DFT results

Q: What does DFT (PBE) give for Mg3Cr6Pt5Cd (space group R3m)?
A: The unit cell volume (hexagonal axes) is 862.2 Å³, the number of formula units Z is 3 and the volume per atom is 19.16 Å³.

Task: estimate the HSE06 hybrid DFT result for Zn3CdAs4O14 (space group P1).
Answer: unit cell volume 275.4 Å³ and number of formula units Z 1

Q: What does PET-OMat-S (machine-learned potential) give for Pb5SSe4 (space group Immm)?
A: The unit cell volume (20 atoms) is 588.7 Å³.

Q: What does r2SCAN meta-GGA give for Cu2InGaO4 (space group P-3m1)?
A: The unit cell volume (8 atoms) is 98.16 Å³ and the volume per atom is 12.27 Å³.

Q: What does optPBE-vdW give for SrMgZn2 (space group R3m)?
A: The unit cell volume (hexagonal axes, Z = 3) is 312.6 Å³ and the volume per atom is 26.05 Å³.

Task: estimate the r2SCAN+U result for CoUTiO6 (space group P312).
Answer: unit cell volume (9 atoms) 104.2 Å³

Q: What does vdW-DF3-opt2 give for Zr3Ti3Ge2As (space group P-62m)?
A: The unit cell volume (Z = 1) is 158.9 Å³.

Q: What does r2SCAN+rVV10 give for Th2Bi3Te (space group P4mm)?
A: The unit cell volume (Z = 1) is 189.2 Å³.

Q: What does DFT (PBEsol) give for VTa3Si4 (space group Pmmm)?
A: The unit cell volume (8 atoms) is 118.4 Å³.

Q: What does r2SCAN meta-GGA give for In3GaAl2As6 (space group C222)?
A: The unit cell volume (24 atoms) is 612.0 Å³.

Task: estimate the r2SCAN meta-GGA result for Zr2TiC3 (space group P-3m1).
Answer: unit cell volume 72.66 Å³ and number of formula units Z 1

Task: estimate the r2SCAN+U+rVV10 result for V2WO7 (space group P2_1/c).
Answer: unit cell volume 434.8 Å³ and number of formula units Z 4

Q: What does PET-OMat-S+D3(BJ) (machine-learned potential) give for CsLiSe (space group P4/nmm)?
A: The unit cell volume (6 atoms) is 167.9 Å³.

Task: estimate the DFT (PBE) result for ZrVTeS7 (space group P1).
Answer: unit cell volume 202.8 Å³, number of formula units Z 1 and volume per atom 20.28 Å³

Q: What does DFT (PBEsol) give for Cu3AgAl4O8 (space group R-3m)?
A: The unit cell volume (hexagonal axes, 48 atoms) is 487.9 Å³ and the volume per atom is 10.16 Å³.

Task: estimate the DFT (PBEsol) result for Al3As2Sb (space group P3m1).
Answer: unit cell volume 149.2 Å³ and number of formula units Z 1